Calculations on Mg3TiNi2 (space group Fd-3m) with r2SCAN meta-GGA yield a bulk modulus of 86 GPa. Calculations on Zr3Nb2Sn2Ge (space group Ima2) with r2SCAN meta-GGA yield a shear modulus of 68 GPa and a Young's modulus of 174 GPa. Calculations on Y on Ge's site next to a vacancy of O in α-quartz GeO2 (space group P3121) with HSE06 hybrid DFT (remark: the host may rearrange around Y_Ge–v_O(-1)) yield a metastable transition level above valence band (0/-1) of 3.59 eV and a metastable transition level below conduction band (0/-1) of 1.88 eV. With HSE06 hybrid DFT, we obtain for K3CuF7 (space group P4/mbm) a sizes of the largest moments within atomic spheres (Cu) of 0.56 μB and a sizes of the largest moments within atomic spheres (F) of 0.13 μB. With r2SCAN+U+rVV10, we obtain for K3Cu2Br2Cl5 (space group I4/mmm) a largest spin moment within a sphere of 0.42 μB. With r2SCAN meta-GGA, we obtain for ordered InFeS0.5Te1.5 (space group P3m1) a magnetic moment of 0.75 μB per atom. With r2SCAN meta-GGA, we obtain for LaCuGa2 (space group Cmmm) a volume of 20.4 Å³ per atom. Calculations on LaPdZn2 (space group R3m) with r2SCAN meta-GGA yield a density of 7.359 g/cm³, a mean distance to the nearest neighbour of 2.686 Å, a lattice constant a of 4.439 Å, a lattice constant c of 14.92 Å and a mean distance from the Zn site to its first shell of neighbours of 2.804 Å.